{"compound": "lanthanum oxide bromide", "space_group": "No. 129", "method": "r²SCAN", "electron Fröhlich coupling constant": 2.95, "binding energy of the electron polaron [meV]": 121, "polaron-renormalized electron effective mass [m_e]": 1.6, "Fröhlich coupling constant α for holes": 3.44, "polaron binding energy Ep (holes) [meV]": 143}
{"compound": "Sc5RhPd4", "space_group": "No. 123", "system": "(100) biaxial strain, ε = -1%", "method": "r²SCAN", "atomic volume [Å³ per atom]": 17}
{"compound": "cerium disulfide", "space_group": "No. 62", "system": "at T = 300 K", "method": "r²SCAN", "κ_lat [W/m-K]": 2.8, "phonon thermal conductivity of the isotopically pure crystal [W/m-K]": 2.8, "κL at 100 nm grain size [W/m-K]": 2.1, "lattice thermal diffusivity [mm²/s]": 1.6, "isochoric heat capacity Cv [MJ/(m³ K)]": 1.70, "mode-heat-capacity-weighted average anharmonic linewidth as a percentage of frequency": 1.8}
{"compound": "BiAuCl4", "space_group": "No. 15", "method": "r2SCAN+rVV10", "first-neighbor distance r(Au–Cl) [angstrom]": 2.28, "first-neighbor distance r(Bi–Cl) [angstrom]": 2.70}
{"compound": "cubic indium(III) phosphide", "space_group": "No. 216", "method": "r2SCAN+rVV10", "orientation-averaged linear CTE (1000 K) [ppm/°C]": 5.2, "orientation-averaged linear CTE (1300 K) [ppm/°C]": 5.2}
{"compound": "BiGeF5", "space_group": "No. 1", "method": "r²SCAN", "second-order elastic constant C44 [GPa]": 14.7, "second-order elastic constant C55 [GPa]": 12.0, "second-order elastic constant C66 [GPa]": 30.4, "second-order elastic constant C14 [GPa]": 4.4, "second-order elastic constant C15 [GPa]": 2.5, "second-order elastic constant C16 [GPa]": -6.0}
{"compound": "HgBi2", "space_group": "No. 164", "method": "r2SCAN+rVV10", "rms displacement of Hg along c at 298 K [angstrom]": 0.145, "root-mean-square displacement of mercury perpendicular to the c axis at 298 K [angstrom]": 0.164, "rms displacement of Bi along c at 298 K [angstrom]": 0.143, "root-mean-square displacement of bismuth perpendicular to the c axis at 298 K [angstrom]": 0.135}
{"compound": "ZnMnIn2F6", "space_group": "Fm-3m", "method": "r2SCAN + spin-orbit coupling", "MAE density [MJ/m³]": -0.035, "magneto-crystalline anisotropy energy E_MCA [meV per magnetic atom]": -0.032}